Calculated properties

| formula | space group | theory | unit cell volume (Z = 1) [Å³] |
|---|---|---|---|
| Ta3Cu | Pm-3m | r2SCAN | 66.44 |